First-principles data

formula  space group  method  calculated VBM–CBM gap [eV]
NbRe2Si  No. 225  DFT-r2SCAN  0.00